{"formula": "Cs2TlZrOF5", "sg": "No. 107", "xc": "r²SCAN", "Zr 4d orbital occupancy per atom": 1.7, "barycentre of the filled part of the Zr 4d band referenced to the valence band edge Ev [eV]": -3.69, "O 2p orbital occupancy per atom": 4.9, "barycentre of the filled part of the O 2p band referenced to the valence band edge Ev [eV]": -1.13, "F 2p orbital occupancy per atom": 5.6, "barycentre of the filled part of the F 2p band referenced to the valence band edge Ev [eV]": -3.75}
{"formula": "CaCu2Ga5", "sg": "Immm", "xc": "r²SCAN", "Cu 3d orbital occupancy per atom": 9.7, "Cu 3d-band center vs. EF (occupied states) [eV]": -3.94, "Ga 4s orbital occupancy per atom": 1.2, "Ga 4s-band center vs. EF (occupied states) [eV]": -6.50, "Ga 4p orbital occupancy per atom": 2.3, "Ga 4p-band center vs. EF (occupied states) [eV]": -3.89}